Simulation summary

MgKAs (space group P4/nmm)
functional: r2SCAN+rVV10
bulk modulus B0: 32 GPa

Sc₃LaSe₆ (space group P2₁/m)
functional: r2SCAN+rVV10
bulk modulus B0: 71 GPa

Y3IrPd2Al3 (space group P-62m)
functional: r2SCAN
bulk modulus B0: 106 GPa

Ir₂Fe (space group Cm)
functional: r2SCAN
bulk modulus B0: 290 GPa

orthorhombic lithium orthothiostannate
functional: r2SCAN
bulk modulus B0: 33 GPa

chrysoberyl (beryllium aluminate)
functional: r2SCAN
bulk modulus B0: 237 GPa
lab value: bulk modulus 240 GPa (chrysoberyl, single crystal, 298 K, adiabatic)

MgLa₃O (space group Cmmm)
functional: r2SCAN+rVV10
bulk modulus B0: 51 GPa

Al₃Ag₂Ba₂ (space group C2/m)
functional: r2SCAN
bulk modulus B0: 37 GPa

Mn₃Si (trimanganese silicide) (space group Pm3̄n)
functional: r2SCAN
bulk modulus B0: 81 GPa

Zn₂AgI₅ (space group P1)
functional: MACE-MPA-0+D3(BJ) (machine-learned potential)
bulk modulus B0: 12 GPa

AgNi4Zn5 (space group P4/mmm)
functional: MACE-MPA-0 (machine-learned potential)
bulk modulus B0: 120 GPa

Pr3NiTe (space group P21/m)
functional: r2SCAN
bulk modulus B0: 50 GPa

GaCuY (space group Pnma)
functional: r2SCAN
bulk modulus B0: 87 GPa

In₂SrAs₂ (space group P6₃/mmc)
functional: optB86b-vdW
bulk modulus B0: 47 GPa

InBa₃Te₂O₉ (space group P3̄m1)
functional: r2SCAN
bulk modulus B0: 135 GPa

FeMnNi₂ (space group Pmmm), superlattice period 3 + 3
functional: PBEsol
remark: doubtful
bulk modulus B0: 178 GPa

Al₂SrGe₂O₈ (space group P3̄)
functional: MACE-MPA-0 (machine-learned potential)
bulk modulus B0: 80 GPa

MnTaMoIr (space group F-43m)
functional: PET-OMat-S (machine-learned potential)
bulk modulus B0: 210 GPa

Sn₂ZnPd₄Ca (space group R3̄m)
functional: r2SCAN
bulk modulus B0: 75 GPa

Sc₈C₃N (space group R3̄m)
functional: r2SCAN
bulk modulus B0: 94 GPa

Rh₂YSi₂ (space group I4/mmm)
functional: r2SCAN
bulk modulus B0: 165 GPa

GaMg₆Li₁₂ (space group R3̄)
functional: r2SCAN+rVV10
bulk modulus B0: 21 GPa

alpha-gallium oxyhydroxide
functional: r2SCAN+rVV10
bulk modulus B0: 148 GPa

Pb₃SnSe₄ (space group C2/m)
functional: r2SCAN+rVV10
bulk modulus B0: 24 GPa